First-principles data

With DFT-r2SCAN, we obtain for CaMgCoH₅ (P4/nmm, No. 129) a cell volume V of 148.3 Å³ and a number of atoms in the cell of 16.